DFT-HSE06 gives La2MgNiO6 [R-3] a lattice thermal conductivity along the most conductive direction at room temperature from the Boltzmann transport equation with HSE06 of 3.05 W m⁻¹ K⁻¹.
DFT-HSE06 gives RbZnAuS2 [Cmme] (temperature: 300) a lattice thermal conductivity along the most conductive direction at room temperature from the Boltzmann transport equation with HSE06 of 1.04 W m⁻¹ K⁻¹, a mean lattice contribution to the thermal conductivity at room temperature with all elements monoisotopic (Boltzmann equation, HSE06) of 0.73 W m⁻¹ K⁻¹, a τ_4ph⁻¹/τ_tot⁻¹ for heat-carrying phonons at room temperature (HSE06, Boltzmann equation) of 27.4 %, a MFP below which phonons contribute 50% of κ_lat at room temperature (HSE06, BTE) of 3.5 nm, a phonon thermal conductivity along a at room temperature from the BTE with HSE06 force constants of 1.04 W m⁻¹ K⁻¹ and a b-axis lattice thermal conductivity at room temperature (HSE06, phonon BTE) of 0.31 W m⁻¹ K⁻¹.